At the DD-r²SCANH level, CaOF [C2/m] shows a computed minimum direct band gap of 8.615 eV.

At the r²SCAN+rVV10 level, Ba2YScS5 [Cmc21] shows an effective mass of electrons of 0.54 m0.

According to r²SCAN+rVV10, CuH10C10P2O2I [C2] has a ΔE_hull of 258 meV/atom, an energy of cohesion of 4.71 eV per atom, a density of 2.19 g/cm3 and a formation energy with SOC of -0.137 eV per atom.

At the r²SCAN+rVV10 level, Fm-3m MgO(100) on Fd-3m C(100), fit 3 shows a shortest distance across the interface of 1.46 Å.

According to r2SCAN meta-GGA, SnIrSr4 [C2/c] has an E_form of -0.4 eV per atom.

According to r²SCAN+U, V5CoO12 [P1] has a main component V_zz of the EFG tensor at Co of 8.69 ×10²¹ V/m², a cobalt electric field gradient (EFG) asymmetry parameter of 0.30, a size of the Co NMR quadrupolar coupling C_Q of 88.3 MHz and a frequency of the uppermost Co NQR line of 18.7 MHz.

At the r2SCAN meta-GGA level, AlZnNi3Y [P-62m] shows an E_form of -0.5 eV per atom.

At the r2SCAN meta-GGA level, AgPt2Pd [R-3m] shows an average Bader charge of Pd of 0.12 e, an average Bader charge of Pt of -0.17 e and an average Bader charge of Ag of 0.22 e.